Computed values

r2SCAN+rVV10 predicts that Y6Ge3TeS2 (space group C2/m) has a PDOS(EF) of yttrium 4d orbitals per eV per atom of Y of 0.17, a PDOS(EF) of germanium 4s orbitals per eV per atom of Ge of 0.001, a PDOS(EF) of germanium 4p orbitals per eV per atom of Ge of 0.20, a PDOS(EF) of tellurium 5s orbitals per eV per atom of Te of 0.001, a PDOS(EF) of tellurium 5p orbitals per eV per atom of Te of 0.057 and a PDOS(EF) of sulfur 3p orbitals per eV per atom of S of 0.039.

DFT-r2SCAN predicts that ScNiPt4Ga2 (space group P4/mmm) has a PDOS(EF) of scandium 3d orbitals per eV per atom of Sc of 0.23, a PDOS(EF) of nickel 3d orbitals per eV per atom of Ni of 0.92, a PDOS(EF) of platinum 5d orbitals per eV per atom of Pt of 0.19, a PDOS(EF) of gallium 4s orbitals per eV per atom of Ga of 0.053 and a PDOS(EF) of gallium 4p orbitals per eV per atom of Ga of 0.25.